Simulation summary

formula  symmetry  functional  result
SnPbCdZnRb$_{4}$  Cm  r2SCAN  volume of the unit cell (16 atoms) 660.0 Å³
AuNb$_{2}$C  P6$_{3}$/mmc  r2SCAN  volume of the unit cell 119.8 Å³; number of atoms in the cell 8; volume per atom 14.98 Å³